Simulation summary

r2SCAN+rVV10 predicts that MnCr₂As₂ (C2/m) has a unit-cell volume (Z = 4) of 321.6 Å³.
DFT (LDA) predicts that NiMgP (I4/mmm) has a unit-cell volume of 161.5 Å³ and a number of formula units Z of 4.
r2SCAN0 predicts that two-layer pseudowollastonite (CaSiO3) (C2/c) has a unit-cell volume (60 atoms) of 783.0 Å³.
hybrid DFT (HSE06) gives ZnHgTe₂ (P3m1) a unit-cell volume of 257.3 Å³ and a number of formula units Z of 2.
DFT-PBEsol predicts that AgCo₃TaTi (R3m) has a unit-cell volume (hexagonal axes, Z = 3) of 240.5 Å³.
PET-OMAD-S (machine-learned potential) gives W₂Nb (I4/mmm) a unit-cell volume of 97.69 Å³ and a number of formula units Z of 2.
r2SCAN+rVV10 gives KSeO2F (Pnma) a unit-cell volume of 352.4 Å³, a number of atoms in the cell of 20 and a volume per atom of 17.62 Å³.
DFT (r2SCAN) gives marcasite LiO₂ a unit-cell volume of 53.88 Å³ and a number of formula units Z of 2.
hybrid DFT (HSE06) gives ZnGa2SnN4 (I-42m) a unit-cell volume of 197.8 Å³ and a number of formula units Z of 2.
RPBE predicts that GaScN₂ (Cm) has a unit-cell volume of 324.2 Å³, a number of formula units Z of 6 and a volume per atom of 13.51 Å³.
DFT-PBEsol gives Pd₂LaAs₂ (Fmmm) a unit-cell volume (Z = 4) of 380.3 Å³.
WC gives ZrTiSe4 (P-4m2) a unit-cell volume of 132.2 Å³ and a number of formula units Z of 1.
DFT (r2SCAN) predicts that Ra2SnO4 (I4/mmm) has a unit-cell volume (Z = 2) of 244.3 Å³.
MACE-MPA-0 (machine-learned potential) predicts that NbTaSrCaBa₂O₉ (P3m1) has a unit-cell volume (15 atoms) of 239.9 Å³ and a volume per atom of 15.99 Å³.
SOGGA gives HfZr2 (P6/mmm) a unit-cell volume (Z = 1) of 65.13 Å³.
PET-OMat-S (machine-learned potential) gives Ru5Rh (P-6m2) a unit-cell volume of 82.89 Å³ and a number of formula units Z of 1.